Simulation summary

PaBaKO4 (space group P4/mmm, No. 123)
functional: HSE06
theoretical VBM–CBM gap: 4.54 eV